[r²SCAN] PbBi6O12 (lead bismuth oxide) (P1): unit cell volume = 292.2 Å³, number of atoms in the cell = 19
[PET-OMat-S (machine-learned potential)] Zr3CN2 (I4/mmm): volume of the unit cell (12 atoms) = 149.4 Å³
[PBEsol] TaTiP2 (tantalum titanium phosphide) (Pc): cell volume = 122.2 Å³, number of atoms in the cell = 8
[r²SCAN] intermetallic Zr3Ag5 (P4/mmm): unit cell volume = 155.8 Å³, number of formula units Z = 1
[HSEsol] Li4SnTe4 (lithium tin telluride) (Pnma): unit-cell volume (Z = 4) = 1018 Å³
[r²SCAN] HfVAs (hafnium vanadium arsenide) (Pnma): unit cell volume (Z = 4) = 193.0 Å³, volume per atom = 16.08 Å³
[r²SCAN] intermetallic ScTiIn2 (P4/mmm): unit-cell volume = 82.92 Å³, number of formula units Z = 1
[r²SCAN] Nd3Er4Pt3 (P63mc): unit cell volume (20 atoms) = 544.4 Å³, volume per atom = 27.22 Å³
[r²SCAN] Ca3Co2Cu2As4 (calcium cobalt copper arsenide) (P-3m1): conventional cell volume = 213.0 Å³, number of atoms in the cell = 11
[r²SCAN] intermetallic Zr2MnGa8 (P4/mmm): unit cell volume = 184.4 Å³, number of atoms in the cell = 11
[r²SCAN] Ga2Al2P3Sb (Cm): unit cell volume = 358.0 Å³, number of formula units Z = 2, volume per atom = 22.37 Å³
[MACE-MPA-0 (machine-learned potential)] Nb3Au (Fm-3m): unit cell volume = 289.3 Å³, number of atoms in the cell = 16
[SevenNet-0 (machine-learned potential)] Sc2PSbO8 (Cmmm): volume of the unit cell (Z = 2) = 262.0 Å³
[r²SCAN] ZrTiO4 (zirconium titanium oxide) (Pmn2_1): cell volume = 154.0 Å³, number of atoms in the cell = 12
[r²SCAN] intermetallic TiVIr6 (P4/mmm): volume of the conventional unit cell (8 atoms) = 112.4 Å³
[PBEsol] intermetallic RuIr2 (I4/mmm): volume of the conventional unit cell (Z = 2) = 82.77 Å³, volume per atom = 13.80 Å³